Simulation summary

HSE06 hybrid DFT gives orthorhombic CoCuAl₂ [#26] a volume of the conventional unit cell (Z = 2) of 98.78 Å³.
MACE-MPA-0 (machine-learned potential) gives LiBS2 [R3m] a volume of the conventional unit cell (hexagonal axes, 12 atoms) of 180.9 Å³.
r2SCAN meta-GGA predicts that Na3LiCl4 [Pm-3m] has a volume of the conventional unit cell of 165.6 Å³ and a number of atoms in the cell of 8.
HSE06 hybrid DFT gives cubic Ba₂TiReO₆ [#225] a volume of the conventional unit cell of 513.6 Å³, a number of formula units Z of 4 and a volume per atom of 12.84 Å³.
WC predicts that rhombohedral Li₇TaO₆ [#146] has a volume of the conventional unit cell (hexagonal axes) of 393.5 Å³, a number of formula units Z of 3 and a volume per atom of 9.369 Å³.
r²SCAN+rVV10 predicts that hexagonal Sr₂AgAsTe [#194] has a volume of the conventional unit cell (10 atoms) of 292.2 Å³.
DFT (PBE) gives monoclinic CaNiC₂ [#9] a volume of the conventional unit cell of 203.4 Å³ and a number of atoms in the cell of 16.
r2SCAN meta-GGA predicts that orthorhombic TaMoPt₂ [#25] has a volume of the conventional unit cell of 62.52 Å³ and a number of atoms in the cell of 4.
r²SCAN+rVV10 gives orthorhombic CsKAgSeCl [#36] a volume of the conventional unit cell (20 atoms) of 639.8 Å³.
DFT-LDA predicts that tetragonal WCu₂Zn [#123] has a volume of the conventional unit cell of 50.13 Å³ and a number of formula units Z of 1.
rev-vdW-DF2 gives Na2La2SbCl5 [I4/mmm] a volume of the conventional unit cell (20 atoms) of 676.6 Å³.
optB88-vdW predicts that tetragonal CoIr [#123] has a volume of the conventional unit cell of 25.34 Å³ and a number of atoms in the cell of 2.